DFT results

Calculations on AlFrS2 (C2/c) with r2SCAN meta-GGA yield an electron band mass of 0.30 m₀.

Calculations on magnesium indium sulfide (I-4) with r2SCAN meta-GGA yield an electron band mass of 0.27 m₀.

With r2SCAN+U, we obtain for CaNiSbO9P2 (Pnma) an electron band mass of 1.90 m₀.

With r2SCAN meta-GGA, we obtain for ordered Cd0.5Zn0.5S0.875Se0.125 (P3m1) an electron band mass of 0.16 m₀.

Calculations on In3MgNa3Br8 (R-3m) with r2SCAN+rVV10 yield an electron band mass of 0.62 m₀.

Calculations on Ac2NpO6 (Pnnm) with r2SCAN meta-GGA yield an electron band mass of 12.00 m₀.

With r2SCAN+rVV10, we obtain for Sn2SrTe3 (P-3m1) an electron band mass of 0.26 m₀.

With r2SCAN meta-GGA, we obtain for PbVO5SeF (Pbca) an electron band mass of 49.00 m₀.